MgV3I8 (C2/m, no. 12) was studied in r2SCAN+U+rVV10 shifted to the HSE06 gap, where its refractive index at 589 nm normal to the ab plane equals 2.12, its refractive index for 589 nm light polarised parallel to the b-axis equals 2.19 and its index of refraction for a-polarized light (589 nm) equals 2.19.
Within r2SCAN shifted to the HSE06 gap, Bi2CdO4 (I4_1/amd, no. 141) is found to have an ordinary index no at 589 nm (E ⊥ c) of 2.22 and a real part of the refractive index for E ∥ c at 589 nm of 2.24.
Tl3Co2F7 (C2, no. 5) was studied in r2SCAN+U+rVV10 shifted to the HSE06 gap, where its principal index of refraction at λ = 589 nm with vibration direction 37° from c equals 1.90, its refractive index for 589 nm light polarised parallel to the b-axis equals 1.93 and its n (λ = 589 nm, E at 31° to a) equals 1.95.
Within r2SCAN shifted to the HSE06 gap, K2ZnCr4O14·2H2O (P-1, no. 2) is found to have a n (λ = 589 nm, E at 38° to a) of 1.94, a refractive index for 589 nm light polarised at an angle of 7° to the b-axis of 2.00 and a principal index of refraction at λ = 589 nm with vibration direction 25° from c of 2.05.
RbPb2F5 (Immm, no. 71) was studied in r2SCAN shifted to the HSE06 gap + SOC, where its index of refraction for a-polarized light (589 nm) equals 1.80, its refractive index for 589 nm light polarised parallel to the b-axis equals 1.77 and its real part of the refractive index for E ∥ c at 589 nm equals 1.79.
C14H15BrO (P2_1, no. 4) was studied in r2SCAN+rVV10 shifted to the HSE06 gap, where its refractive index for 589 nm light polarised parallel to the b-axis equals 1.63, its n (λ = 589 nm, E at 18° to a) equals 1.73 and its principal index of refraction at λ = 589 nm with vibration direction 10° from c equals 1.97.
Within r2SCAN+U shifted to the HSE06 gap, CoGaF5 (C2/c, no. 15) is found to have a principal index of refraction at λ = 589 nm with vibration direction 11° from c of 1.49, a refractive index for 589 nm light polarised parallel to the b-axis of 1.50 and a n (λ = 589 nm, E at 36° to a) of 1.51.
Within r2SCAN+rVV10 shifted to the HSE06 gap, K3LiPu2S6 (C2/m, no. 12) is found to have a 589 nm index of refraction with vibration direction nearly normal to (001) of 2.28, a refractive index for 589 nm light polarised parallel to the b-axis of 2.84 and a n (λ = 589 nm, E at 3° to a) of 3.14.
Within r2SCAN shifted to the HSE06 gap, Na2Li3AuO4 (C2/m, no. 12) is found to have a principal index of refraction at λ = 589 nm with vibration direction 28° from c of 1.70, a refractive index for 589 nm light polarised parallel to the b-axis of 1.99 and a n (λ = 589 nm, E at 46° to a) of 2.04.
Within r2SCAN+U shifted to the HSE06 gap, NaLi2VF6 (R3, no. 146) is found to have an ordinary index no at 589 nm (E ⊥ c) of 1.45 and a real part of the refractive index for E ∥ c at 589 nm of 1.44.
Within r2SCAN+rVV10 shifted to the HSE06 gap, Cs2DyTmSe4 (P2/m, no. 10) is found to have a refractive index at 589 nm normal to the ab plane of 2.37, a refractive index for 589 nm light polarised parallel to the b-axis of 2.46 and an index of refraction for a-polarized light (589 nm) of 2.46.
Within r2SCAN+rVV10 shifted to the HSE06 gap, Na2Y2NpSe6 (C2/m, no. 12) is found to have a refractive index at 589 nm normal to the ab plane of 2.35, an index of refraction for a-polarized light (589 nm) of 2.61 and a refractive index for 589 nm light polarised parallel to the b-axis of 2.62.
Fr2TeBr4Cl2 (I4/mmm, no. 139) was studied in r2SCAN+rVV10 shifted to the HSE06 gap, where its ordinary index no at 589 nm (E ⊥ c) equals 2.37 and its real part of the refractive index for E ∥ c at 589 nm equals 2.13.
Within r2SCAN shifted to the HSE06 gap, Cs2Th(BO3)2 (R-3m) is found to have an ordinary index no at 589 nm (E ⊥ c) of 1.77 and a real part of the refractive index for E ∥ c at 589 nm of 1.68.
As measured, LiIO3 (hexagonal, P63) has a refractive index of 1.8875 (single crystal, at 589 nm, in the basal plane, 298 K) and a refractive index of 1.7062 (single crystal, at 2000 nm, along c, 298 K). Within r2SCAN shifted to the HSE06 gap, LiIO3 (P4_2/n, no. 86) is found to have an ordinary index no at 589 nm (E ⊥ c) of 1.86 and a real part of the refractive index for E ∥ c at 589 nm of 1.94.
Within r2SCAN shifted to the HSE06 gap, K2LiGa3F12 (R-3m, no. 166) is found to have an ordinary index no at 589 nm (E ⊥ c) of 1.39 and a real part of the refractive index for E ∥ c at 589 nm of 1.40.
Within r2SCAN shifted to the HSE06 gap, KTeOF3 (P4_2/n, no. 86) is found to have an ordinary index no at 589 nm (E ⊥ c) of 1.67 and a real part of the refractive index for E ∥ c at 589 nm of 1.68.
TaMoO4 (I4_1md, no. 109) was studied in r2SCAN+U shifted to the HSE06 gap, where its ordinary index no at 589 nm (E ⊥ c) equals 2.47 and its real part of the refractive index for E ∥ c at 589 nm equals 3.98.
Within r2SCAN+rVV10 shifted to the HSE06 gap, Si3CCl8 (P-1, no. 2) is found to have a refractive index for 589 nm light polarised at an angle of 46° to the b-axis of 1.76, a n (λ = 589 nm, E at 24° to a) of 1.78 and a refractive index for 589 nm light polarised at an angle of 44° to the b-axis of 1.79.
Within r2SCAN+U shifted to the HSE06 gap, V3O5F (Pm) is found to have a refractive index at 589 nm normal to the ab plane of 1.66, a refractive index for 589 nm light polarised parallel to the b-axis of 2.60 and an index of refraction for a-polarized light (589 nm) of 3.21.
Within r2SCAN+rVV10 shifted to the HSE06 gap, C38H38O2 (P-1) is found to have a refractive index for 589 nm light polarised at an angle of 44° to the b-axis of 1.75, a principal index of refraction at λ = 589 nm with vibration direction 40° from c of 1.98 and a refractive index for 589 nm light polarised at an angle of 46° to the b-axis of 2.39.
Mn2F7 (C2/c, no. 15) was studied in r2SCAN+U+rVV10 shifted to the HSE06 gap, where its principal index of refraction at λ = 589 nm with vibration direction 39° from c equals 0.01, its n (λ = 589 nm, E at 40° to a) equals 1.81 and its refractive index for 589 nm light polarised at an angle of 30° to the b-axis equals 1.83.
K2Bi2SnS6 (C2/m) was studied in r2SCAN shifted to the HSE06 gap + SOC, where its refractive index at 589 nm normal to the ab plane equals 2.71, its refractive index for 589 nm light polarised parallel to the b-axis equals 3.30 and its index of refraction for a-polarized light (589 nm) equals 3.31.
Within r2SCAN shifted to the HSE06 gap, UVSe3 (Pnma, no. 62) is found to have an index of refraction for a-polarized light (589 nm) of 2.72, a refractive index for 589 nm light polarised parallel to the b-axis of 3.44 and a real part of the refractive index for E ∥ c at 589 nm of 3.09.